Calculated properties

When CrMgSi₄O₁₀ (space group P4/ncc, #130) is calculated with r2SCAN+U, the 3d-projected electron count per Cr site in the occupied bands is 4.4, the centroid of the occupied Cr 3d PDOS (E_VBM = 0) is -0.65 eV, the 3p-projected electron count per Si site in the occupied bands is 0.9, the centroid of the occupied Si 3p PDOS (E_VBM = 0) is -6.50 eV, the 2p-projected electron count per O site in the occupied bands is 5.2 and the centroid of the occupied O 2p PDOS (E_VBM = 0) is -4.50 eV.
When AcAgCl4 (space group C2/m) is calculated with r2SCAN+rVV10, the 4d-projected electron count per Ag site in the occupied bands is 9.9, the centroid of the occupied Ag 4d PDOS (E_VBM = 0) is -1.79 eV, the 6d-projected electron count per Ac site in the occupied bands is 1.5, the 5f-projected electron count per Ac site in the occupied bands is 0.4, the centroid of the occupied Ac 5f PDOS (E_VBM = 0) is -2.73 eV and the 3p-projected electron count per Cl site in the occupied bands is 5.4.
When Zn₆HfMg (space group Amm2, #38) is calculated with r2SCAN, the 5d-projected electron count per Hf site in the occupied bands is 4.2, the occupied Hf 5d band centre relative to EF is -2.08 eV, the 3d-projected electron count per Zn site in the occupied bands is 10 and the occupied Zn 3d band centre relative to EF is -7.66 eV.
When hilgardite-type Ba₂B₅O₉Cl is calculated with r2SCAN, the 3p-projected electron count per Cl site in the occupied bands is 5.8 and the centroid of the occupied Cl 3p PDOS (E_VBM = 0) is -1.41 eV.
When RuMnLaGe₂ (space group I-4m2, #119) is calculated with r2SCAN, the 5d-projected electron count per La site in the occupied bands is 2.2, the occupied La 5d band centre relative to EF is -2.57 eV, the 4f-projected electron count per La site in the occupied bands is 0.2, the occupied La 4f band centre relative to EF is -1.87 eV, the 3d-projected electron count per Mn site in the occupied bands is 5.6 and the occupied Mn 3d band centre relative to EF is -2.93 eV.
When GdYb2VO6 (space group C2/m) is calculated with r2SCAN+U, the 4f-projected electron count per Yb site in the occupied bands is 13.5, the occupied Yb 4f band centre relative to EF is -1.12 eV, the 3d-projected electron count per V site in the occupied bands is 2.9, the occupied V 3d band centre relative to EF is -4.32 eV, the 2p-projected electron count per O site in the occupied bands is 4.9 and the occupied O 2p band centre relative to EF is -4.41 eV.
We ran r2SCAN on LaTaN2S (space group P4mm) and found that its 5d-projected electron count per La site in the occupied bands is 1.4, its centroid of the occupied La 5d PDOS (E_VBM = 0) is -2.95 eV, its 4f-projected electron count per La site in the occupied bands is 0.2, its centroid of the occupied La 4f PDOS (E_VBM = 0) is -1.77 eV, its 5d-projected electron count per Ta site in the occupied bands is 2.7 and its centroid of the occupied Ta 5d PDOS (E_VBM = 0) is -3.55 eV.
When Ti3Ir2Ge3 (space group P-62m) is calculated with r2SCAN, the 3d-projected electron count per Ti site in the occupied bands is 2.9, the occupied Ti 3d band centre relative to EF is -2.29 eV, the 5d-projected electron count per Ir site in the occupied bands is 8.0, the occupied Ir 5d band centre relative to EF is -3.44 eV, the 4s-projected electron count per Ge site in the occupied bands is 1.4 and the occupied Ge 4s band centre relative to EF is -9.19 eV.
We ran r2SCAN+rVV10 on C₆H₈I₄N₄Pb (space group C2/c, #15) and found that its 2p-projected electron count per N site in the occupied bands is 3.0, its centroid of the occupied N 2p PDOS (E_VBM = 0) is -7.03 eV, its 1s-projected electron count per H site in the occupied bands is 0.5, its centroid of the occupied H 1s PDOS (E_VBM = 0) is -7.82 eV, its 5p-projected electron count per I site in the occupied bands is 5.5 and its centroid of the occupied I 5p PDOS (E_VBM = 0) is -1.32 eV.
When Al₆PtLa (space group P4/mmm, #123) is calculated with r2SCAN, the 3p-projected electron count per Al site in the occupied bands is 2.1 and the occupied Al 3p band centre relative to EF is -3.44 eV.
We ran r2SCAN on AuCu₂Pd₂ (space group C2/m, #12) and found that its 4d-projected electron count per Pd site in the occupied bands is 9.5, its occupied Pd 4d band centre relative to EF is -2.54 eV, its 3d-projected electron count per Cu site in the occupied bands is 9.8, its occupied Cu 3d band centre relative to EF is -2.26 eV, its 5d-projected electron count per Au site in the occupied bands is 9.7 and its occupied Au 5d band centre relative to EF is -4.51 eV.
When ThH₂Se (space group Pmmn, #59) is calculated with r2SCAN, the 6d-projected electron count per Th site in the occupied bands is 2.3, the 5f-projected electron count per Th site in the occupied bands is 0.6, the centroid of the occupied Th 5f PDOS (E_VBM = 0) is -1.90 eV, the 1s-projected electron count per H site in the occupied bands is 1.0, the centroid of the occupied H 1s PDOS (E_VBM = 0) is -3.51 eV and the 4p-projected electron count per Se site in the occupied bands is 4.5.
We ran r2SCAN+U on FeMnLa₂O₆ (space group C2/m, #12) and found that its 3d-projected electron count per Fe site in the occupied bands is 5.6, its centroid of the occupied Fe 3d PDOS (E_VBM = 0) is -6.66 eV, its 2p-projected electron count per O site in the occupied bands is 5.0 and its centroid of the occupied O 2p PDOS (E_VBM = 0) is -3.60 eV.
When C₁₀H₁₆N₆O₆ (space group P2₁/c, #14) is calculated with r2SCAN+rVV10, the 2p-projected electron count per C site in the occupied bands is 2.8, the centroid of the occupied C 2p PDOS (E_VBM = 0) is -4.91 eV, the 1s-projected electron count per H site in the occupied bands is 0.7, the centroid of the occupied H 1s PDOS (E_VBM = 0) is -5.89 eV, the 2p-projected electron count per O site in the occupied bands is 4.5 and the centroid of the occupied O 2p PDOS (E_VBM = 0) is -2.84 eV.
We ran r2SCAN on La3Ni8Rh (space group R-3m) and found that its 5d-projected electron count per La site in the occupied bands is 2.5, its occupied La 5d band centre relative to EF is -2.85 eV, its 4f-projected electron count per La site in the occupied bands is 0.3, its occupied La 4f band centre relative to EF is -1.92 eV, its 3d-projected electron count per Ni site in the occupied bands is 8.8 and its occupied Ni 3d band centre relative to EF is -1.88 eV.
We ran r2SCAN on CuSrGe (space group I4₁md, #109) and found that its 3d-projected electron count per Cu site in the occupied bands is 9.8, its occupied Cu 3d band centre relative to EF is -3.00 eV, its 4s-projected electron count per Ge site in the occupied bands is 1.7, its occupied Ge 4s band centre relative to EF is -8.20 eV, its 4p-projected electron count per Ge site in the occupied bands is 3.8 and its occupied Ge 4p band centre relative to EF is -1.89 eV.
When Al₈CoFe₂ (space group C2/m, #12) is calculated with r2SCAN, the 3d-projected electron count per Fe site in the occupied bands is 7.1, the occupied Fe 3d band centre relative to EF is -1.77 eV, the 3d-projected electron count per Co site in the occupied bands is 8.2, the occupied Co 3d band centre relative to EF is -1.87 eV, the 3p-projected electron count per Al site in the occupied bands is 2.2 and the occupied Al 3p band centre relative to EF is -4.03 eV.
We ran r2SCAN+U on Ti₄Mg₂O₉ (space group P-3c1, #165) and found that its 3d-projected electron count per Ti site in the occupied bands is 2.0, its centroid of the occupied Ti 3d PDOS (E_VBM = 0) is -5.24 eV, its 2p-projected electron count per O site in the occupied bands is 5.1 and its centroid of the occupied O 2p PDOS (E_VBM = 0) is -5.46 eV.
When Nb₂TiTe₄ (space group C2/m, #12) is calculated with r2SCAN, the 3d-projected electron count per Ti site in the occupied bands is 2.9, the occupied Ti 3d band centre relative to EF is -1.67 eV, the 4d-projected electron count per Nb site in the occupied bands is 4.4, the occupied Nb 4d band centre relative to EF is -2.28 eV, the 5s-projected electron count per Te site in the occupied bands is 1.7 and the occupied Te 5s band centre relative to EF is -11.78 eV.
When In₂Ca₅As (space group I4/mcm, #140) is calculated with r2SCAN, the 5s-projected electron count per In site in the occupied bands is 1.5, the occupied In 5s band centre relative to EF is -5.28 eV, the 5p-projected electron count per In site in the occupied bands is 3.2, the occupied In 5p band centre relative to EF is -1.22 eV, the 4s-projected electron count per As site in the occupied bands is 1.8 and the occupied As 4s band centre relative to EF is -10.22 eV.
When Hg₂Tl₂Se₂S (space group P-1, #2) is calculated with r2SCAN+rVV10, the 6s-projected electron count per Tl site in the occupied bands is 1.9, the centroid of the occupied Tl 6s PDOS (E_VBM = 0) is -4.45 eV, the 6p-projected electron count per Tl site in the occupied bands is 1.1, the 5d-projected electron count per Hg site in the occupied bands is 9.9, the centroid of the occupied Hg 5d PDOS (E_VBM = 0) is -6.79 eV and the 4p-projected electron count per Se site in the occupied bands is 4.8.
When BaBiO₄B (space group C2/m, #12) is calculated with r2SCAN, the 2p-projected electron count per B site in the occupied bands is 1.0, the centroid of the occupied B 2p PDOS (E_VBM = 0) is -4.24 eV, the 2p-projected electron count per O site in the occupied bands is 5.0 and the centroid of the occupied O 2p PDOS (E_VBM = 0) is -2.27 eV.
When Na₅BiP₄O₁₄ (space group P-1, #2) is calculated with r2SCAN, the 2p-projected electron count per O site in the occupied bands is 5.1 and the centroid of the occupied O 2p PDOS (E_VBM = 0) is -2.59 eV.
We ran r2SCAN on In₅Ag₄La₂ (space group Immm, #71) and found that its 5d-projected electron count per La site in the occupied bands is 2.2, its occupied La 5d band centre relative to EF is -2.08 eV, its 4f-projected electron count per La site in the occupied bands is 0.1, its occupied La 4f band centre relative to EF is -1.56 eV, its 4d-projected electron count per Ag site in the occupied bands is 9.7 and its occupied Ag 4d band centre relative to EF is -5.27 eV.
We ran r2SCAN on LiNbFeGe (space group F-43m) and found that its 4d-projected electron count per Nb site in the occupied bands is 4.5, its centroid of the occupied Nb 4d PDOS (E_VBM = 0) is -2.30 eV, its 3d-projected electron count per Fe site in the occupied bands is 7.0, its centroid of the occupied Fe 3d PDOS (E_VBM = 0) is -1.43 eV, its 4s-projected electron count per Ge site in the occupied bands is 1.3 and its centroid of the occupied Ge 4s PDOS (E_VBM = 0) is -9.52 eV.
When Cu₃LiCs₂F₁₂ (space group R-3m, #166) is calculated with r2SCAN, the 5p-projected electron count per Cs site in the occupied bands is 6.0, the centroid of the occupied Cs 5p PDOS (E_VBM = 0) is -4.73 eV, the 3d-projected electron count per Cu site in the occupied bands is 8.7, the centroid of the occupied Cu 3d PDOS (E_VBM = 0) is -3.53 eV, the 2p-projected electron count per F site in the occupied bands is 5.7 and the centroid of the occupied F 2p PDOS (E_VBM = 0) is -2.23 eV.
When VAl₂F₉ (space group P-3m1, #164) is calculated with r2SCAN+U, the 3p-projected electron count per Al site in the occupied bands is 0.5, the centroid of the occupied Al 3p PDOS (E_VBM = 0) is -6.49 eV, the 3d-projected electron count per V site in the occupied bands is 2.9, the centroid of the occupied V 3d PDOS (E_VBM = 0) is -2.40 eV, the 2p-projected electron count per F site in the occupied bands is 5.7 and the centroid of the occupied F 2p PDOS (E_VBM = 0) is -4.95 eV.
When Rb2Ag2NpS4 (space group C2/m) is calculated with r2SCAN+rVV10, the 4p-projected electron count per Rb site in the occupied bands is 6.0, the centroid of the occupied Rb 4p PDOS (E_VBM = 0) is -10.95 eV, the 4d-projected electron count per Ag site in the occupied bands is 9.8, the centroid of the occupied Ag 4d PDOS (E_VBM = 0) is -3.76 eV, the 6d-projected electron count per Np site in the occupied bands is 2.3 and the 5f-projected electron count per Np site in the occupied bands is 4.0.
We ran r2SCAN on Hf4BN3 (space group Pm-3m) and found that its 5d-projected electron count per Hf site in the occupied bands is 2.5, its occupied Hf 5d band centre relative to EF is -4.28 eV, its 2p-projected electron count per B site in the occupied bands is 2.6, its occupied B 2p band centre relative to EF is -2.98 eV, its 2p-projected electron count per N site in the occupied bands is 4.1 and its occupied N 2p band centre relative to EF is -5.37 eV.
When InHg₂Cl (space group Cmcm, #63) is calculated with r2SCAN+rVV10, the 5d-projected electron count per Hg site in the occupied bands is 10, the occupied Hg 5d band centre relative to EF is -7.21 eV, the 5s-projected electron count per In site in the occupied bands is 1.8, the occupied In 5s band centre relative to EF is -3.88 eV, the 5p-projected electron count per In site in the occupied bands is 1.2 and the 3p-projected electron count per Cl site in the occupied bands is 5.4.
When C16H30N4O2S2 (space group P-1) is calculated with r2SCAN+rVV10, the 2p-projected electron count per N site in the occupied bands is 3.4, the centroid of the occupied N 2p PDOS (E_VBM = 0) is -5.91 eV, the 3p-projected electron count per S site in the occupied bands is 4.4 and the centroid of the occupied S 3p PDOS (E_VBM = 0) is -1.19 eV.
We ran r2SCAN on C-type InP₃O₉ and found that its 2p-projected electron count per O site in the occupied bands is 5.0 and its centroid of the occupied O 2p PDOS (E_VBM = 0) is -2.72 eV.